First-principles data

Within r2SCAN, a-SiO2/a-HfO2 (oxide layer: 75% Na + 25% Ba) (remark: a learned potential made the glass) is found to have a gate threshold voltage shift of -1.51 V, a Δt (thickness added to the stack) of 2.00 Å and an energy per cation with respect to the bulk crystalline oxide of -1.28 eV.
Within r2SCAN, amorphous SiO2/largely crystalline HfO2 with an oxide layer of 75% Te and 25% La (remark: a learned potential made the glass) is found to have a gate threshold voltage shift of -0.716 V, a Δt (thickness added to the stack) of 3.469 Å and an energy per cation with respect to the bulk crystalline oxide of -0.390 eV.